Computed values

orthorhombic BaAu2P4 (Fddd, #70), under 6 GPa | DFT-HSE06 | longest distance from P to its first shell of neighbours 2.341 Å | change in volume -11.55 %